First-principles data

Zr3MoSe6 in R-3, No. 148 | DFT (r2SCAN) | unit-cell volume (hexagonal axes, 30 atoms): 679.5 Å³
Bi3SbS3 in P2_1/m, No. 11 | DFT (PBEsol) | unit-cell volume: 416.5 Å³ | number of atoms in the cell: 14
GaAlAsSb in P3m1, No. 156 | MACE-MPA-0 (machine-learned potential) | unit-cell volume: 105.6 Å³ | number of atoms in the cell: 4
ZrIn2 in Fddd, No. 70 | hybrid DFT (HSE06) | unit-cell volume (24 atoms): 552.1 Å³
wurtzite SiGe in P6_3mc, No. 186 | PET-OMAD-S (machine-learned potential) | unit-cell volume (4 atoms): 84.76 Å³
RbAgTl2BrCl3 in Pm | DFT (r2SCAN) | unit-cell volume (Z = 1): 263.3 Å³ | volume per atom: 32.91 Å³
W3Ta in Pm-3n | DFT (r2SCAN) | unit-cell volume (Z = 2): 133.9 Å³
BaLaFe2ON3 in C2/m, No. 12 | DFT (r2SCAN) | unit-cell volume: 480.6 Å³ | number of atoms in the cell: 32 | volume per atom: 15.02 Å³